## ThCaNa2F8 (I-4m2)
r2SCAN results
cell volume V: 333.8 Å³
number of formula units Z: 2

## Sc7N (P-3m1)
r2SCAN results
cell volume: 1026 Å³
number of atoms in the cell: 48

## WLuBa2O6 (C2/m)
PET-OMAD-S (machine-learned potential) results
unit-cell volume (Z = 2): 287.4 Å³

## HoI3O9 (R-3)
r2SCAN+D4 results
unit-cell volume (hexagonal axes, 78 atoms): 1228 Å³
volume per atom: 15.74 Å³

## Zr3Hf4 (P63/m)
r2SCAN results
conventional cell volume: 320.0 Å³
number of formula units Z: 2

## Hf5S6Se4 (Cm)
PBE+D3(BJ) results
unit cell volume (30 atoms): 681.9 Å³

## Au3Y (Pmmn)
vdW-DF2 results
unit cell volume (Z = 2): 181.8 Å³

## ZnAuRuV (F-43m)
PBEsol results
cell volume: 226.8 Å³
number of atoms in the cell: 16

## Ca2Ru2BC (P4mm)
HSE06 results
unit cell volume (Z = 1): 122.4 Å³

## AgCa2Ge2Si (Fmmm)
r2SCAN results
unit cell volume: 1071 Å³
number of atoms in the cell: 48
volume per atom: 22.31 Å³

## Mo2Nb (I4/mmm)
optB88-vdW results
volume of the unit cell: 99.18 Å³
number of atoms in the cell: 6

## ZrCo3O5 (Pc)
r2SCAN+U results
conventional cell volume (Z = 8): 841.0 Å³

## PdPt4LiSb (P4/mmm)
PBEsol results
unit cell volume: 113.0 Å³
number of formula units Z: 1

## NiSbS (P213)
MACE-MPA-0 (machine-learned potential) results
volume of the conventional unit cell: 211.6 Å³
number of formula units Z: 4
volume per atom: 17.63 Å³

## Rh2MgYGe2 (P-3m1)
HSE06 results
cell volume (Z = 1): 104.0 Å³

## Mg3Dy (Fm-3m)
r2SCAN results
unit cell volume (16 atoms): 387.4 Å³

## Ni2IrRuSi8 (P4/mmm)
PBEsol results
cell volume (12 atoms): 167.9 Å³

## AlAu2Sr (R-3m)
PET-MAD-S 1.6 (machine-learned potential) results
unit cell volume (hexagonal axes, 12 atoms): 282.8 Å³

## CdTi4C3 (P63/mmc)
PET-OMAD-S (machine-learned potential) results
volume of the unit cell (Z = 2): 196.2 Å³
volume per atom: 12.26 Å³

## m-hafnium dioxide
MACE-MPA-0 (machine-learned potential) results
unit cell volume (12 atoms): 141.0 Å³
volume per atom: 11.75 Å³

## Ti3Ta2Zr (P4/mmm)
optB86b-vdW results
unit cell volume: 108.8 Å³
number of formula units Z: 1

## SnCuF6 (P-1)
r2SCAN results
conventional cell volume: 105.0 Å³
number of atoms in the cell: 8

## AlZnCa4 (P4/mmm)
r2SCAN results
conventional cell volume: 184.7 Å³
number of atoms in the cell: 6

## Au2In2S3Se (C2)
r2SCAN results
unit-cell volume (16 atoms): 408.3 Å³

## Li2Au2La (I4/mmm)
AM05 results
unit cell volume: 202.4 Å³
number of atoms in the cell: 10

## Bi3Hf11Cs (P-3m1)
r2SCAN results
unit cell volume: 811.2 Å³
number of atoms in the cell: 30

## AlZrRu2 (Fm-3m)
r2SCAN results
conventional cell volume: 244.8 Å³
number of formula units Z: 4
volume per atom: 15.30 Å³

## La3As2S (P-3m1)
MACE-MPA-0 (machine-learned potential) results
cell volume V: 169.0 Å³
number of atoms in the cell: 6

## BiMoBaO6 (P312)
HSE06 results
volume of the conventional unit cell (Z = 1): 149.0 Å³

## Mo4S5Se3 (Cm)
PET-MAD-S 1.6+D3(BJ) (machine-learned potential) results
conventional cell volume: 451.3 Å³
number of formula units Z: 2

## CaLaCu2Ga2 (P-3m1)
r2SCAN results
volume of the unit cell: 129.5 Å³
number of formula units Z: 1
volume per atom: 21.58 Å³

## GaAlNAs (P2221)
PET-OMAD-S (machine-learned potential) results
unit cell volume (Z = 2): 128.6 Å³